DFT results

ZnMoV2 [Cmmm] by r²SCAN -> shortest Mo–Mo bond length 2.60 Å, shortest V–V bond length 2.60 Å, shortest Zn–Zn bond length 2.60 Å
Pt9Cr2Ge [P4/mmm] by r²SCAN -> distance between the nearest chromium and platinum atoms 2.73 Å, shortest Pt–Pt bond length 2.75 Å, distance between the nearest platinum and germanium atoms 2.76 Å
PaNiLa2S5 [Cmc2_1] by r²SCAN -> distance between the nearest nickel and sulfur atoms 2.22 Å, distance between the nearest protactinium and sulfur atoms 2.62 Å, distance between the nearest lanthanum and sulfur atoms 2.88 Å
TlRb3Te4 [Immm] by r2SCAN+rVV10 -> shortest Te–Te bond length 2.79 Å, distance between the nearest thallium and tellurium atoms 3.23 Å, distance between the nearest rubidium and tellurium atoms 3.70 Å
Sc3Pt2Si4 [C2/m] by r²SCAN -> distance between the nearest platinum and silicon atoms 2.34 Å, distance between the nearest scandium and silicon atoms 2.75 Å
SnTiLa [P4/nmm] by r²SCAN -> distance between the nearest titanium and tin atoms 2.91 Å, distance between the nearest lanthanum and tin atoms 3.28 Å
Ra3NBr3 [C2/m] by r2SCAN+rVV10 -> distance between the nearest radium and nitrogen atoms 2.46 Å, distance between the nearest radium and bromine atoms 3.33 Å
Ag2Rb3CsP2 [Pm] by r2SCAN+rVV10 -> distance between the nearest silver and phosphorus atoms 2.44 Å, distance between the nearest rubidium and phosphorus atoms 3.46 Å, shortest Rb–Rb bond length 3.53 Å, distance between the nearest cesium and rubidium atoms 3.57 Å